Simulation summary

formula, space group, theory, result
Sr3In2As4, #15, r²SCAN+rVV10, formation energy -1.04 eV/atom
SiF4, #217, r²SCAN+rVV10, solid's zero-point energy above the free molecule's 2.6 kJ/mol; entropy of sublimation at 150 K and 1 bar 165 J/(K mol)